Computed values

Calculations on KLiSe [P4/nmm] with r2SCAN+rVV10 yield a density ρ of 2.89 g cm⁻³, a decomposition energy ΔE_d (compound minus competing phases) of -59 meV atom⁻¹ and a crystal binding energy relative to isolated atoms of 3.17 eV per atom.
Calculations on KCuF6 [R-3] with r²SCAN yield a density ρ of 3.36 g cm⁻³ and a crystal binding energy relative to isolated atoms of 2.88 eV per atom.
Calculations on RbV2OTe2 [P4/mmm] with r2SCAN+rVV10 yield a density ρ of 5.47 g cm⁻³, a decomposition energy ΔE_d (compound minus competing phases) of -55 meV atom⁻¹, a crystal binding energy relative to isolated atoms of 4.50 eV per atom and a density of states at the Fermi level of 0.36 per eV per atom.
With GGA-PBE, we obtain for sodium borohydride [P-43m] a density ρ of 1.01 g cm⁻³, a decomposition energy ΔE_d (compound minus competing phases) of 87 meV atom⁻¹ and a crystal binding energy relative to isolated atoms of 2.97 eV per atom. As measured, NaBH4 (cubic, Fm-3m) has a density of 1.074 g/cm³ (293 K).
With r²SCAN, we obtain for MgZr4C3N2 [P3m1] a density ρ of 5.79 g cm⁻³, a decomposition energy ΔE_d (compound minus competing phases) of 84 meV atom⁻¹, a crystal binding energy relative to isolated atoms of 6.86 eV per atom and a density of states at the Fermi level of 0.10 per eV per atom.
With r2SCAN+rVV10, we obtain for KB5C [Pnma] a density ρ of 2.51 g cm⁻³, a decomposition energy ΔE_d (compound minus competing phases) of 25 meV atom⁻¹ and a crystal binding energy relative to isolated atoms of 5.91 eV per atom.
With r2SCAN+rVV10, we obtain for BiIrS3 [Pnma] a density ρ of 8.26 g cm⁻³ and a crystal binding energy relative to isolated atoms of 4.37 eV per atom.
Calculations on Te4I3Cl [Pm] with optB86b-vdW yield a density ρ of 5.43 g cm⁻³ and a decomposition energy ΔE_d (compound minus competing phases) of 17 meV atom⁻¹.
Calculations on MnSi(BO3)2 [R-3] with r2SCAN+U yield a density ρ of 3.84 g cm⁻³.
With GGA-PBEsol, we obtain for Ca4Cu3IrN4 [Cmmm] a density ρ of 5.45 g cm⁻³ and a density of states at the Fermi level of 0.22 per eV per atom.
Calculations on La2YbScO6 [P21/c] with r²SCAN yield a density ρ of 7.00 g cm⁻³, a decomposition energy ΔE_d (compound minus competing phases) of 8 meV atom⁻¹ and a crystal binding energy relative to isolated atoms of 6.79 eV per atom.
With r²SCAN, we obtain for CeMgRe2B8 [Amm2] a density ρ of 8.44 g cm⁻³, a decomposition energy ΔE_d (compound minus competing phases) of 117 meV atom⁻¹, a crystal binding energy relative to isolated atoms of 6.25 eV per atom and a density of states at the Fermi level of 0.15 per eV per atom.
With r2SCAN+U, we obtain for NiHfF6 [Fm-3m] a density ρ of 4.58 g cm⁻³ and a decomposition energy ΔE_d (compound minus competing phases) of 19 meV atom⁻¹.
Calculations on Li4MnOF4 [P4/nmm] with r2SCAN+U yield a density ρ of 3.24 g cm⁻³ and a decomposition energy ΔE_d (compound minus competing phases) of 38 meV atom⁻¹.
With r²SCAN, we obtain for barium hexafluorohafnate [Fm-3m] a density ρ of 3.66 g cm⁻³, a decomposition energy ΔE_d (compound minus competing phases) of 65 meV atom⁻¹ and a crystal binding energy relative to isolated atoms of 5.83 eV per atom.
Calculations on Zr3N2 [Immm] with GGA-PBEsol yield a density ρ of 7.01 g cm⁻³ and a density of states at the Fermi level of 0.40 per eV per atom.